{"formula": "LaScPd6", "sg": "P4/mmm, No. 123", "xc": "r²SCAN", "d_NN(Pd–Pd) [Å]": 2.79, "shortest Sc–Pd distance [Å]": 2.79, "shortest La–Pd distance [Å]": 2.90}
{"formula": "SrMgAu2Sn", "sg": "I-4m2", "xc": "r²SCAN", "E_f [eV per atom]": -0.66}